Task: estimate the r2SCAN result for Pd₃Sc₂Si₄ (Cmce, no. 64).
Answer: bare conduction-electron plasma energy Ep 2.90 eV, minimum Drude plasma frequency over polarization directions 2.77 eV, first (lowest) plasmon energy 18.03 eV, solar absorptance at zero transmittance 44 %, T_vis of a 10 nm film 26 % and hyperbolic bandwidth 0.00 eV

Q: What does r2SCAN give for Ni5PdO8 (Pmmm)?
A: The compression modulus is 155 GPa.